{"formula": "Na7Sb6S13", "sg": "R-3", "xc": "r²SCAN", "total magnetic moment [μB/formula unit]": 0.00}
{"formula": "PtZnTeO6", "sg": "P42nm", "xc": "HSE06", "magnetic moment per formula unit [μB]": 0.00}
{"formula": "BaCuScC3N6", "sg": "P63", "xc": "r2SCANh", "magnetic moment per formula unit [μB]": 0.00}
{"formula": "Cu9PtAg2Ni3", "sg": "Cm", "xc": "r²SCAN", "remark": "another spin order may be lower", "magnetic moment [μB per formula unit]": 1.44}
{"formula": "K2CoCl2F4", "sg": "C2/m", "xc": "r2SCAN+U", "remark": "the magnetic order is undecided", "total magnetic moment [μB/formula unit]": 0.00}
{"formula": "Bi2Fe4O9", "sg": "Pbam", "xc": "B3LYP", "remark": "in its own antiferromagnetic order", "net magnetic moment [μB/formula unit]": 0.00}
{"formula": "Mg3TiNi8Ga3Ge", "sg": "Pm-3m", "xc": "r²SCAN", "total spin moment [μB per formula unit]": 0.00}
{"formula": "Co2Y3Ge7", "sg": "Cmmm", "xc": "r²SCAN", "total magnetic moment [μB per formula unit]": 0.00}
{"formula": "Ga2PdZnTe5", "sg": "P63/mmc", "xc": "r2SCAN+rVV10", "total spin moment per formula unit [μB]": 0.00}
{"formula": "CsH2PO2 (cesium hypophosphite)", "sg": "Pnma", "xc": "r²SCAN", "magnetic moment [μB/formula unit]": 0.00}
{"formula": "ilmenite-type manganese metastannate", "xc": "r2SCAN+U", "magnetic moment [μB per formula unit]": 0.00}
{"formula": "Ba7Ge4Te5", "sg": "Pm", "xc": "r²SCAN", "total magnetic moment per formula unit [μB]": 0.00}
{"formula": "Co5NbTi4", "sg": "P4/mmm", "xc": "MS-B86bl", "magnetic moment [μB/formula unit]": 4.26}
{"formula": "Ga2HgSe2", "sg": "R-3m", "xc": "rev-vdW-DF2", "total spin moment per formula unit [μB]": 0.00}
{"formula": "AlSiCN", "sg": "P3m1", "xc": "r2SCAN+rVV10", "net moment per formula unit [μB]": 0.00}
{"formula": "Na3Li3Zn2NiO6", "sg": "P31m", "xc": "vdW-DF2", "remark": "another spin order may be lower", "net magnetic moment per f.u. [μB]": 2.00}